DFT results

Calculations on K2NiF4-type CdRb2Cl4 with r2SCAN+rVV10 yield a unit cell volume (14 atoms) of 430.8 Å³ and a volume per atom of 30.77 Å³.